Ca3Ga2P4 [C2/c]; DFT-PBEsol; unit cell volume (Z = 4): 782.0 Å³
D03-ordered triiron aluminide; SevenNet-l3i5 (machine-learned potential); volume of the conventional unit cell: 189.6 Å³; number of formula units Z: 4
LiCd2AlSe4 [I-42m]; MN15; cell volume (Z = 2): 411.0 Å³
Zr2TiSi3O12 [P2]; DFT-PBEsol; unit cell volume (Z = 1): 286.4 Å³
YTaPt2Sn2 [I-42d]; DFT-r2SCAN; cell volume V: 524.2 Å³; number of formula units Z: 4
HfI4 [P2/c]; PET-OMAD-S+D3(BJ) (machine-learned potential); volume of the unit cell (10 atoms): 353.9 Å³
Er2(CN2)NBr [Cmmm]; r2SCAN+rVV10; unit cell volume (Z = 4): 430.9 Å³
Ga4Al4NP7 [Cm]; SevenNet-0 (machine-learned potential); unit cell volume (Z = 2): 630.8 Å³
B2 YAu; rSCAN; volume of the conventional unit cell: 46.16 Å³; number of formula units Z: 1
ordered Sn0.25Si0.25Ge0.5 [P-4m2]; DFT-PBE; volume of the unit cell (4 atoms): 102.8 Å³; volume per atom: 25.70 Å³
W3Cr3B4 [Amm2]; DFT-r2SCAN; volume of the conventional unit cell: 204.8 Å³; number of formula units Z: 2; volume per atom: 10.24 Å³
Cu15Al4 [P4/mmm]; EAM (force field); unit cell volume: 235.3 Å³; number of formula units Z: 1; volume per atom: 12.38 Å³
V2RuPd6 [C2/m]; DFT-r2SCAN; cell volume V (18 atoms): 260.6 Å³; volume per atom: 14.48 Å³
BaLaMnF7 [P21]; r2SCAN+U; conventional cell volume: 294.6 Å³; number of atoms in the cell: 20; volume per atom: 14.73 Å³
Hf2TiN3 [C2/m]; WC; unit cell volume: 130.6 Å³; number of atoms in the cell: 12
MgHgP2S6 [R3]; r2SCAN+rVV10; volume of the conventional unit cell (hexagonal axes): 640.8 Å³; number of formula units Z: 3; volume per atom: 21.36 Å³
CsTlO [C2/m]; r2SCAN+rVV10; conventional cell volume: 329.0 Å³; number of atoms in the cell: 12
Cs2GeCl5Br [I4mm]; DFT-PBEsol; unit cell volume (Z = 2): 546.5 Å³
Sr2CoIrO6 [C2/m]; r2SCAN+U; unit cell volume: 500.8 Å³; number of atoms in the cell: 40; volume per atom: 12.52 Å³
fluorite cadmium fluoride; vdW-DF; volume of the unit cell: 173.7 Å³; number of formula units Z: 4
YCo [P63/mmc]; DFT-r2SCAN; volume of the conventional unit cell (8 atoms): 183.3 Å³
MnBO3 [C2/c]; DFT-r2SCAN; cell volume V: 181.2 Å³; number of atoms in the cell: 20; volume per atom: 9.060 Å³
YBe2Ge2 [I4/mmm]; DFT-r2SCAN; volume of the unit cell: 157.3 Å³; number of atoms in the cell: 10
MnAlB4 [I-4m2]; DFT-r2SCAN; cell volume (Z = 2): 96.36 Å³